Computed values

BaZnB$_2$O$_5$ (C2) by r²SCAN+rVV10 => lowest optical phonon frequency 101 cm⁻¹, maximum zone-center phonon frequency with LO-TO splitting 1475 cm⁻¹, total bandwidth of hyperbolic dispersion 527 cm⁻¹
CsK3Se2 (Pn-3m) by r²SCAN+rVV10 => lowest optical phonon frequency 42 cm⁻¹, maximum zone-center phonon frequency with LO-TO splitting 159 cm⁻¹, frequency of K vibrating in phase with its periodic images 99 cm⁻¹
BaTiO$_3$ (Pnma) by r2SCAN => lowest optical phonon frequency 100 cm⁻¹, frequency of the softest polar mode 106 cm⁻¹, Reststrahlen band width (Re ε < 0) within 30–330 cm⁻¹ 79 cm⁻¹
brannerite-type MgV$_2$O$_6$ by r²SCAN+rVV10 => lowest optical phonon frequency 173 cm⁻¹, maximum zone-center phonon frequency with LO-TO splitting 1002 cm⁻¹, total bandwidth of hyperbolic dispersion 664 cm⁻¹
RbLuS2 (R-3m) by r²SCAN+rVV10 => lowest optical phonon frequency 75 cm⁻¹, frequency of the highest phonon mode 301 cm⁻¹
BiF$_5$ (I4/m) by r²SCAN+rVV10 => lowest optical phonon frequency 118 cm⁻¹, maximum zone-center phonon frequency with LO-TO splitting 627 cm⁻¹, total bandwidth of hyperbolic dispersion 228 cm⁻¹, frequency of the softest polar mode 118 cm⁻¹
TlNdSe2 (R-3m) by r²SCAN+rVV10 => lowest optical phonon frequency 45 cm⁻¹, frequency of the softest polar mode 45 cm⁻¹, Reststrahlen band width (Re ε < 0) within 30–330 cm⁻¹ 29 cm⁻¹
AgLuS$_2$ (I4$_1$md) by r²SCAN+rVV10 => lowest optical phonon frequency 9 cm⁻¹, maximum zone-center phonon frequency with LO-TO splitting 324 cm⁻¹, frequency of Ag vibrating in phase with its periodic images 59 cm⁻¹